| Formula | Symmetry | Functional | Remark | Calculated E_g [eV] |
|---|---|---|---|---|
| In₂Ga₂Se₃Te | Fmm2, no. 42 | HSE03 | doubtful: the step to a band edge, which was taken from another method's bands, may not hold here | 0.00 |
| TlTaF₆ | R3̄, no. 148 | DD-r2SCANH with spin-orbit coupling | - | 8.18 |